Calculated properties

When tetragonal Ca2ZrTiO6 (#99) is calculated with MACE-MPA-0 (machine-learned potential) (remark: doubtful: it relaxed to a cell whose proportions differ from the given one's by over 8%), the conventional cell volume (10 atoms) is 143.5 Å³.
When Ca3Ag2AuPSb2 (Amm2) is calculated with GGA-PBEsol, the conventional cell volume (Z = 2) is 401.0 Å³ and the volume per atom is 22.28 Å³.